NbMn4In in F-43m / HSE12s / compression modulus 74 GPa
triclinic C₂₂H₂₀CuN₄O₆ in P-1, no. 2 / r2SCAN+rVV10 / compression modulus 16 GPa
tetragonal Ag₂Au₉In in P4/mmm, no. 123 / DFT (r2SCAN) / compression modulus 136 GPa
Cu3CoS4 in I-42m / DFT (r2SCAN) / compression modulus 88 GPa
Co22B6Sb in Fm-3m / DFT (r2SCAN) / compression modulus 232 GPa
monoclinic Cu₄TiTeS₃ in Cm, no. 8 / DFT-PBEsol / compression modulus 82 GPa
cubic Ba₂MnTiO₆ in Fm-3m, no. 225 / r2SCAN+U / compression modulus 176 GPa
Mg9In4 in I4/m / DFT (r2SCAN) / compression modulus 45 GPa
monoclinic In₂Cr₂O₇ in C2/m, no. 12 / r2SCAN+U / compression modulus 150 GPa
Ni2PdCu in P4/mmm / DFT (r2SCAN) / compression modulus 188 GPa
tetragonal Pt₂AgGa in P4/mmm, no. 123 / DFT (r2SCAN) / compression modulus 177 GPa
cubic TaCoRuZn in F-43m, no. 216 / DFT (r2SCAN) / compression modulus 219 GPa
Cu2O(SO4) in Pnnm / DFT (r2SCAN) / compression modulus 60 GPa
monoclinic MgZn₂Hg₃Se₄Te₂ in Cm, no. 8 / SevenNet-l3i5 (machine-learned potential) / compression modulus 41 GPa
cubic Sc₄Rh₇Si₆ in Im-3m, no. 229 / DFT (r2SCAN) / compression modulus 173 GPa
defect chalcopyrite MgGa₂Se₄ / hybrid DFT (HSE06) / compression modulus 39 GPa